Simulation summary

At the r²SCAN level, elemental tantalum (Ta) (R-3m, No. 166) shows a volume of the conventional unit cell (hexagonal axes) of 167.2 Å³, a number of atoms in the cell of 9 and a volume per atom of 18.58 Å³.
According to r²SCAN, MoGe3P5 (P-1, No. 2) has a volume of the unit cell (18 atoms) of 327.4 Å³.
At the r²SCAN level, Zr3AgTe6 (P-31m, No. 162) shows a unit cell volume (Z = 1) of 299.9 Å³.
At the SevenNet-l3i5 (machine-learned potential) level, Au (Fm-3m) shows a unit-cell volume of 72.52 Å³ and a number of atoms in the cell of 4.
At the DFT-LDA level, AgAu (P4/nmm, No. 129) shows a cell volume V (4 atoms) of 65.93 Å³.
According to r²SCAN, LaTiNO2 (Pmma) has a unit cell volume (Z = 2) of 123.1 Å³.
At the PET-MAD-S 1.6 (machine-learned potential) level, Hf5Te4 (I4/m, No. 87) shows a cell volume V (18 atoms) of 434.9 Å³.
According to PET-OMAD-S (machine-learned potential), InGa2BN4 (Pm, No. 6) has a volume of the conventional unit cell (8 atoms) of 86.77 Å³.
According to rev-vdW-DF2, ordered HfTe1.25S0.75 (Cm, No. 8) has a volume of the conventional unit cell of 674.3 Å³ and a number of atoms in the cell of 24.
According to PET-MAD-S 1.6 (machine-learned potential), iridium monosilicide (IrSi) (P63/mmc, No. 194) has a volume of the conventional unit cell (4 atoms) of 59.96 Å³.
At the DFT-LDA level, Zn3InScO6 (R3m) shows a unit cell volume (hexagonal axes, 33 atoms) of 398.4 Å³.
According to PET-OMAD-S (machine-learned potential), HfTi2CN2 (P3m1, No. 156) has a volume of the unit cell (Z = 2) of 122.9 Å³.